Simulation summary

r2SCAN+rVV10 predicts that the RuAl (110)/β-gallia-structured Al2O3 (100) interface (remark: this method failed a lab check: a work of adhesion's change between two substrates) has an ideal work of separation of 0.64 J/m2, a work of adhesion (lesser of the work of separation and twice the metal surface energy) of 0.64 J/m2 and a contact angle (CA) of 140 deg.
r2SCAN+rVV10 gives the bcc Li (110)/orthorhombic CoGe2 (110) interface an ideal work of separation of 2.17 J/m2, a shortest distance across the interface of 2.45 Å and a work function difference (Li minus CoGe2) of -1.40 eV.
r2SCAN+rVV10 gives the Sn (100)/PdSi (011) interface an ideal work of separation of 1.52 J/m2, a contact angle (CA) of 0 deg and a film–substrate separation of 2.20 Å.
r2SCAN+rVV10 gives the hexagonal NbAu2 (10-11)/fcc Al (110) interface an ideal work of separation of 2.94 J/m2, a shortest distance across the interface of 2.41 Å and a work function difference (NbAu2 minus Al) of 0.604 eV.
r2SCAN+rVV10 predicts that the trigonal BaMg2As2 (10-11)/rhombohedral GeTe (11-20) interface has an ideal work of separation of 0.581 J/m2, a shortest distance across the interface of 2.67 Å and an interface dipole barrier of -1.28 eV.
r2SCAN+rVV10 predicts that the bcc Nb (110)/tetragonal BaTiO3 (110) interface (remark: this method failed a lab check: work of separation) has an ideal work of separation of 2.12 J/m2.
r2SCAN+rVV10 predicts that the hexagonal Re (0001)/β-W (111) interface has an ideal work of separation of 6.24 J/m2, a shortest distance across the interface of 2.57 Å and a work function difference (Re minus W) of 0.860 eV.
r2SCAN+rVV10 predicts that Im-3m W(110) on F-43m CdTe(110) (remark: this method failed a lab check: work of separation) has an ideal work of separation of 1.89 J/m2.
r2SCAN+rVV10 predicts that the cubic TiN (100)/tetragonal Ta3B2 (100) interface has an ideal work of separation of 2.76 J/m2, a shortest distance across the interface of 2.17 Å and a work function difference (TiN minus Ta3B2) of -0.735 eV.
r2SCAN+rVV10 predicts that the CuZn (110)/MoN (0001) interface has an ideal work of separation of 2.37 J/m2, a work of adhesion (lesser of the work of separation and twice the metal surface energy) of 2.37 J/m2, a contact angle (CA) of 62.2 deg and a film–substrate separation of 1.41 Å.
r2SCAN+rVV10 predicts that P63/mcm Mn5Ge3(0001) on P63/mmc Ru(0001) has an ideal work of separation of 3.87 J/m2, a shortest distance across the interface of 2.49 Å and a work function difference (Mn5Ge3 minus Ru) of -0.662 eV.
r2SCAN+rVV10 gives the InSe (0001) [P6_3/mmc]/zinc-blende BeTe (111)B interface an ideal work of separation of 0.432 J/m2, a shortest distance across the interface of 2.26 Å and an interface dipole barrier of -1.02 eV.
r2SCAN+rVV10 gives the trigonal SnS2 (0001)/tetragonal PtS (110) interface an ideal work of separation of 0.438 J/m2, a shortest distance across the interface of 2.34 Å and an interface dipole barrier of -0.802 eV.
r2SCAN+rVV10 gives Fm-3m Rh(111) on P4/mmm MnIr(101) an ideal work of separation of 5.19 J/m2, a shortest distance across the interface of 2.66 Å and a work function difference (Rh minus MnIr) of 0.246 eV.
r2SCAN+rVV10 predicts that Fm-3m DyH2(111) on P63/mmc BN(0001) (remark: this method failed a lab check: work of separation) has an ideal work of separation of 0.329 J/m2.
r2SCAN+rVV10 predicts that Fm-3m CeO2(110) on I-42d CuAlSe2(110) has an ideal work of separation of 1.76 J/m2, a shortest distance across the interface of 1.75 Å and an interface dipole barrier of -1.90 eV.
r2SCAN+rVV10 gives the rhombohedral Ca2AsI (10-11)/tetragonal CuGaSe2 (110) interface an ideal work of separation of 0.492 J/m2, a shortest distance across the interface of 2.44 Å and an interface dipole barrier of -0.714 eV.
r2SCAN+rVV10 predicts that the Ta (110)/BaO-terminated BaZrO3 (001) interface (remark: this method failed a lab check: a work of adhesion's change between two substrates) has an ideal work of separation of 1.08 J/m2, a work of adhesion (lesser of the work of separation and twice the metal surface energy) of 1.08 J/m2 and a contact angle (CA) of 128 deg.
r2SCAN+rVV10 gives the fluorite CaF2 (111)/cubic CaO (100) interface an ideal work of separation of 0.704 J/m2, a shortest distance across the interface of 2.32 Å and an interface dipole barrier of 0.578 eV.
r2SCAN+rVV10 predicts that Pmmn Cu3Ge(100) on Pm-3m Cu3Au(111) has an ideal work of separation of 2.93 J/m2, a shortest distance across the interface of 2.53 Å and a work function difference (Cu3Ge minus Cu3Au) of -0.124 eV.
r2SCAN+rVV10 gives the hexagonal Sc2O2S (0001)/cubic GeTe (100) interface an ideal work of separation of 0.38 J/m2, a shortest distance across the interface of 3.16 Å and an interface dipole barrier of 0.13 eV.
r2SCAN+rVV10 predicts that the rhombohedral BaTiO3 (11-20)/monoclinic La2Si2O7 (011) interface has an ideal work of separation of 1.09 J/m2 and a shortest distance across the interface of 2.33 Å.
r2SCAN+rVV10 gives the cubic BaF2 (110)/cubic Cs2GeF6 (110) interface an ideal work of separation of 0.372 J/m2, a shortest distance across the interface of 2.66 Å and an interface dipole barrier of -0.931 eV.
r2SCAN+rVV10 predicts that the 1T-PdTe2 (0001)/hexagonal Ru (0001) interface, lattice match 2 has an ideal work of separation of 2.51 J/m2, a shortest distance across the interface of 2.56 Å and a work function difference (PdTe2 minus Ru) of -0.282 eV.